DFT results

At the hybrid DFT (HSE06) level, Ruddlesden-Popper Sr2HfO4 (I4/mmm) shows a total magnetic moment per formula unit of 0.00 μB.
At the DFT (r2SCAN) level, monoclinic Ru2O5 (C2/c, monoclinic) shows a total magnetic moment per formula unit of 0.00 μB.
According to DFT (PBE), orthorhombic CeIr3Si2 (Imma, orthorhombic) has a total magnetic moment per formula unit of 0.00 μB.
According to r2SCAN+D3, monoclinic Os3C4O4I8 (C2/m, monoclinic) has a total magnetic moment per formula unit of 0.00 μB.